Mg3ZnF8 [Immm, No. 71] / DFT (PBEsol) / conventional cell volume: 532.6 Å³ / number of formula units Z: 4
SiSn [P-3m1, No. 164] / SevenNet-l3i5 (machine-learned potential) / conventional cell volume: 224.2 Å³ / number of atoms in the cell: 8
CaAl2Si2-type BaMg2As2 / PET-OMAD-S (machine-learned potential) / conventional cell volume (5 atoms): 132.5 Å³ / volume per atom: 26.50 Å³
Sn3S4Se2 [Cm] / r2SCAN+D3(BJ) / conventional cell volume: 434.3 Å³ / number of atoms in the cell: 18
RbCuTe [P4/nmm, No. 129] / r2SCAN+rVV10 / conventional cell volume: 172.2 Å³ / number of atoms in the cell: 6
NaNiO2 (sodium nickel oxide) [P2_1/c, No. 14] / PET-OMat-S (machine-learned potential) / conventional cell volume (Z = 2): 81.68 Å³
ReSTe [F-43m, No. 216] / DFT (r2SCAN) / conventional cell volume (48 atoms): 1041 Å³ / volume per atom: 21.69 Å³
AgPb4 [Ccce] / DFT (r2SCAN) / conventional cell volume (Z = 4): 584.6 Å³ / volume per atom: 29.23 Å³
MgSeF [C2/m] / hybrid DFT (HSE06) / conventional cell volume: 233.6 Å³ / number of atoms in the cell: 12
Tl2CoF6 [F-43m, No. 216] / DFT (r2SCAN) / conventional cell volume: 593.6 Å³ / number of formula units Z: 4
MgCd2Zn2Te5 [R3m, No. 160] / PET-OMat-S (machine-learned potential) / conventional cell volume (hexagonal axes, 30 atoms): 997.7 Å³
GdYP2 [R-3m, No. 166] / DFT (r2SCAN) / conventional cell volume (hexagonal axes): 279.7 Å³ / number of formula units Z: 3
NiTeO3 (nickel tellurite) [P6_3, No. 173] / r2SCANh / conventional cell volume: 141.4 Å³ / number of formula units Z: 2
CdInGaO4 [Imma, No. 74] / MACE-MPA-0+D3(BJ) (machine-learned potential) / conventional cell volume: 360.3 Å³ / number of atoms in the cell: 28
Lu2NiAg [Fm-3m, No. 225] / DFT (r2SCAN) / conventional cell volume (Z = 4): 319.7 Å³ / volume per atom: 19.98 Å³
Hf6VSb2 [P-62m, No. 189] / DFT (r2SCAN) / conventional cell volume: 189.1 Å³ / number of atoms in the cell: 9